Computed values

Te (space group P3$_{1}$21) ([0001] axis strained uniaxially by -1%) was studied in DFT (PBEsol) (remark: doubtful: it relaxed to a cell whose proportions differ from the given one's by over 8%), where its E$_{strained}$ − E$_{unstrained}$ equals 0.537 meV atom⁻¹ and its uniaxial stress (+ tensile, − compressive) equals -0.527 GPa.
WRh$_{2}$Cu (space group I4/mmm) was studied in DFT (r2SCAN), where its volume per atom equals 13.6 Å^3/atom.
Zn$_{2}$PI (space group Pna2$_{1}$) (temperature: 300) was studied in DFT (r2SCAN), where its largest principal value of the r2SCAN BTE lattice thermal conductivity tensor at 300 K equals 0.82 W/m-K, its r2SCAN-BTE orientationally averaged lattice thermal conductivity at 300 K in the isotopically pure limit equals 0.74 W/m-K, its four-phonon contribution to the total scattering rate of heat-carrying phonons at 300 K (BTE, r2SCAN) equals 26.3 %, its κ-weighted median phonon MFP (r2SCAN, BTE, 300 K) equals 3.4 nm, its a-axis lattice thermal conductivity at 300 K (r2SCAN, phonon BTE) equals 0.70 W/m-K and its r2SCAN lattice thermal conductivity κ$_{L}$ in the b direction at 300 K from the phonon Boltzmann equation equals 0.67 W/m-K.
Within r²SCAN+U+rVV10, Tl$_{2}$VBr$_{2}$Cl$_{4}$ (space group Immm) is found to have a hole effective mass along the b axis of 0.57 m_e, an a-axis hole effective mass of 2.1 m_e and a c-axis hole mass m$_{h}$,c of 34 m_e.
The (0001) surface of CoGeTe3 (space group R-3) (ending in 3 Te over Ge, from the bulk band edges) was studied in r²SCAN+rVV10, where its conduction band minimum below the vacuum level equals 4.62 eV.
Tm$_{5}$OsTe$_{4}$ (space group I4/mmm) was studied in r²SCAN+rVV10, where its ΔH$_{f}$ equals -1.17 eV per atom.
Within DFT (r2SCAN), B2Co5Ti2Zn (space group P4/mbm, #127) is found to have a volume per atom of 10.4 Å^3/atom.
Within DFT (r2SCAN), BaSrO$_{2}$ (space group R$\bar{3}$m) is found to have a rate of change of the top mode's frequency with pressure of 5.6 cm-1/GPa, a −∂ln ν/∂ln V for the topmost phonon mode of 1.14, a lowest mode Grüneisen parameter γ$_{i}$, excluding modes below 50 cm-1 of 1.14 and a volumetric elastic modulus of 83 GPa.
NpHO (space group R$\bar{3}$m) was studied in DFT (r2SCAN), where its mean Bader effective charge Q$_{B}$ of Np equals 2.03 e, its mean Bader effective charge Q$_{B}$ of O equals -1.35 e and its mean Bader effective charge Q$_{B}$ of H equals -0.68 e.
Ir substituting for Bi in rhombohedral Bi2Se3 (space group R-3m) (1 in 14) was studied in rev-vdW-DF2 (remark: doubtful: it includes the strain energy of another functional's geometry), where its energy of substitution equals 1.30 eV.
Rh$_{5}$Ga$_{2}$Si (space group Pbam) was studied in DFT (r2SCAN), where its imaginary part of the interband dielectric function at 0.5 eV equals 54, its imaginary part of the interband dielectric function at 0.75 eV equals 62, its imaginary part of the interband dielectric function at 1 eV equals 48, its imaginary part of the interband dielectric function at 1.25 eV equals 36, its imaginary part of the interband dielectric function at 1.5 eV equals 34 and its imaginary part of the interband dielectric function at 2 eV equals 31.
RhAg$_{3}$Cu$_{4}$ (space group P2/m) was studied in DFT (r2SCAN), where its volume per atom equals 14.0 Å^3/atom.
Within DFT (r2SCAN), HfZrPd (space group P4/nmm) is found to have a density of electronic states at ε$_{F}$ of 0.60 per eV per atom.
The (110) surface of CaTi5O11 (space group Pnma) (ending in O over half a plane of Ti, 3 O, Ti, O, CaO2, Ti, half a plane of Ti, O, 2 O, Ti and O) was studied in DFT (r2SCAN), where its energy of filled surface states above the top of the valence band equals 0.74 eV and its half the trace of the surface stress tensor (tensile positive) equals 3.9 N/m.
TaSiTe (space group P4/nmm) was studied in r²SCAN+rVV10, where its relaxation strain of the exfoliated layer equals 0.0 %, its interlayer distance in the bulk crystal equals 10.18 Å and its min. interlayer contact length equals 4.18 Å.
Within DFT (r2SCAN), MnPt$_{5}$Zn$_{2}$ (space group I4/mmm) is found to have an electronic density of states N(E$_{F}$) with SO coupling of 0.57 per eV per atom and an atomisation energy per atom including spin-orbit effects of 4.50 eV per atom.
C$_{14}$H$_{11}$N$_{3}$O$_{4}$ (space group P2$_{1}$) was studied in r²SCAN+rVV10, where its electron effective mass along a equals 3.2 m_e and its m$_{e}$* along b equals 4.8 m_e.
RbNTeO$_{3}$F$_{4}$ (space group P$\bar{1}$) was studied in DFT (r2SCAN), where its formation energy relative to the convex hull equals 0.0 meV atom⁻¹, its atomisation energy per atom equals 3.66 eV per atom, its theoretical density equals 3.62 g/cc and its formation enthalpy with spin-orbit coupling equals -1.671 eV per atom.
Ce2YSc3P6 (space group C2/m) was studied in DFT (r2SCAN), where its magnetisation μ$_{0M}$ equals 0.067 T and its spin polarization at E$_{F}$ equals 81 %.
Within HSE06+SOC, KCrS2 (space group P-3m1) is found to have a magnetization M of 0.75 μ_B/atom.
Pb$_{2}$Sn$_{2}$S$_{3}$Se (space group Cm) was studied in DFT (PBEsol), where its volume per atom equals 25.3 Å^3/atom.
Within AM05, pyrite-type MnTe$_{2}$ (remark: in its own antiferromagnetic order) is found to have a magnetization M of 0.00 μ_B/atom.
CrW$_{3}$S$_{8}$ (space group P$\bar{6}$m2) (for T = 600 K) was studied in r²SCAN+rVV10, where its ω at 50% κ$_{ph}$ accumulation (100 nm grains) equals 113 cm⁻¹ and its ω at 90% κ$_{ph}$ accumulation (100 nm grains) equals 159 cm⁻¹.
Within r²SCAN + spin-orbit coupling, WO$_{3}$ (space group P$\bar{4}$2$_{1}$m) is found to have an electrical conductivity per relaxation time σ/τ of the undoped material at 900 K of 0.0013 ×10¹⁸ per Ω m s.
CaAlAsO (space group P6$_{3}$mc) was studied in DFT (r2SCAN), where its single-axis rms displacement u$_{rms}$ (Ca, 0 K) equals 0.051 Å, its single-axis rms displacement u$_{rms}$ (Al, 0 K) equals 0.049 Å, its single-axis rms displacement u$_{rms}$ (As, 0 K) equals 0.041 Å and its single-axis rms displacement u$_{rms}$ (O, 0 K) equals 0.059 Å.
Within DFT (r2SCAN), ZnIn$_{2}$SnO$_{6}$ (space group R$\bar{3}$) is found to have a theoretical density of 6.848 g/cc, an average nearest-neighbour interatomic distance of 2.081 Å, a unit-cell parameter a of 5.426 Å, a lattice constant c of 14.54 Å and a mean distance between the tin site and the 6 closest atoms of 2.072 Å.
NaMnBi (space group P4/nmm) was studied in hybrid DFT (HSE06), where its computed band gap equals 1.11 eV.
Ta$_{5}$S (space group P4/nmm) was studied in r²SCAN+rVV10, where its incompressibility equals 123 GPa.
A neutral boron-on-nickel antisite in LaNi$_{3}$GaB (space group P$\bar{3}$1m) (36-atom supercell) was studied in DFT (r2SCAN), where its maximum host-atom displacement equals 0.114 Å.
Y$_{3}$PdO (space group Cmcm) was studied in DFT (r2SCAN), where its per-atom electron population of the occupied Y(4d) states equals 1.9, its Y 4d-band center vs. E$_{F}$ (occupied states) equals -1.93 eV, its per-atom electron population of the occupied Pd(4d) states equals 9.2, its Pd 4d-band center vs. E$_{F}$ (occupied states) equals -3.49 eV, its per-atom electron population of the occupied O(2p) states equals 4.9 and its O 2p-band center vs. E$_{F}$ (occupied states) equals -5.70 eV.
HfRhIrPt (space group Pmmm) was studied in DFT (r2SCAN), where its 400–700 nm absorption cross section per volume of a sphere in water in the small-particle limit equals 8.6 μm²/μm³ and its 700–1350 nm absorption cross section per volume of a sphere in water in the small-particle limit equals 4.7 μm²/μm³.
Zr2TiN3 (space group I4/mmm) was studied in DFT (r2SCAN), where its fraction of daylight transmitted by a 10-nm-thick film equals 62 %, its hyperbolic window width equals 0.14 eV and its average interband contribution to Im(ε) in the 800–2500 nm range equals 21.